First-principles data

At the r²SCAN level, tetragonal CaIr2Zr2 [I4/mmm] shows a unit cell volume of 224.2 Å³ and a number of atoms in the cell of 10.